Computed values

Compound, Symmetry, System, Theory, Remark, Depth of the conduction band minimum below the vacuum level in semilocal DFT [eV], Surface ionization potential (semilocal DFT) [eV]
alpha-ZnP2O6, C2/c, (110) surface, r²SCAN+rVV10, -, 2.47, 8.18
CdRa2O3, C2/c, (10-1) face, r²SCAN+rVV10, about 0.6 eV less on a face of like energy, 1.50, 3.62
NbZrO4F, P2221, (100) face, r²SCAN+rVV10, -, 4.84, 8.41
CdAg2SiTe2Se2, C2, (100) face, r²SCAN+rVV10, -, 4.16, 4.97